* CdTe (Pa-3), element: Te: r²SCAN+rVV10, harmonic, at constant volume r2SCAN harmonic phonon heat capacity at 298 K 48.8 J/(mol K) [measured: CdTe (F-43m): heat capacity = 50.4 J/(mol K) (300 K)]
* ZrGeSb (P4/nmm): r²SCAN, harmonic, at constant volume r2SCAN harmonic phonon heat capacity at 298 K 71.4 J/(mol K)
* Cu2GeTe2Se (Imm2): r²SCAN+rVV10, harmonic, at constant volume r2SCAN harmonic phonon heat capacity at 298 K 143.4 J/(mol K)